First-principles data

Task: estimate the DFT (r2SCAN) result for MgCd<sub>2</sub>MoO<sub>6</sub> (#146).
Answer: computed lowest direct bandgap 2.64 eV

Task: estimate the r2SCAN+rVV10 result for Na2PbCl6 (P312).
Answer: computed lowest direct bandgap 1.72 eV

Task: estimate the hybrid DFT (HSE06) result for Rb<sub>2</sub>HgTe (#225).
Answer: computed lowest direct bandgap 2.58 eV

Task: estimate the hybrid DFT (HSE06) result for CsCu2I3 (Cmcm).
Answer: computed lowest direct bandgap 3.24 eV

Q: What does r2SCAN+rVV10 give for TlBiSe<sub>2</sub> (#164)?
A: The computed lowest direct bandgap is 0.79 eV.

Q: What does hybrid DFT (HSE06) give for Nb(BO3)(TeO3) (P3)?
A: The computed lowest direct bandgap is 4.43 eV, the density is 4.51 g/cc and the signed distance to the hull of all other phases (positive above) is 35 meV/atom.

Task: estimate the hybrid DFT (HSE06) result for CdThBr6 (P-31c).
Answer: computed lowest direct bandgap 4.75 eV

Task: estimate the r2SCAN+rVV10 result for farringtonite Mg<sub>3</sub>(PO<sub>4</sub>)<sub>2</sub>.
Answer: computed lowest direct bandgap 5.91 eV

Task: estimate the hybrid DFT (HSE06) result for β-TiCl<sub>3</sub> (#193).
Answer: computed lowest direct bandgap 2.47 eV

Q: What does hybrid DFT (HSE06) give for Li2HgO2 (I4/mmm)?
A: The computed lowest direct bandgap is 2.12 eV.

Task: estimate the r2SCAN+U result for Cu<sub>2</sub>CoCrO<sub>4</sub> (#164).
Answer: computed lowest direct bandgap 1.50 eV

Q: What does r2SCAN+rVV10 give for PoSe<sub>2</sub> (#58)?
A: The computed lowest direct bandgap is 0.19 eV.

Task: estimate the hybrid DFT (HSE06) result for LiSiON (#156).
Answer: computed lowest direct bandgap 6.57 eV

Task: estimate the hybrid DFT (HSE06) result for SmBi<sub>2</sub>O<sub>4</sub>Br (#123) (remark: 4f levels left out).
Answer: computed lowest direct bandgap 2.78 eV

Task: estimate the r2SCAN+U result for Ba<sub>2</sub>Co<sub>2</sub>O<sub>5</sub> (#2).
Answer: computed lowest direct bandgap 0.96 eV

Q: What does hybrid DFT (HSE06) give for LiF (#187)?
A: The computed lowest direct bandgap is 11.50 eV.
As measured, LiF (Fm-3m) has a band gap of 14.4 eV.